## WSTe (space group #186)
PET-OMat-S+D3(BJ) (machine-learned potential) results
volume of the conventional unit cell: 123.5 Å³
number of atoms in the cell: 6

## Sn2Ge3C (space group Cm)
HSE06 results
cell volume V (12 atoms): 263.4 Å³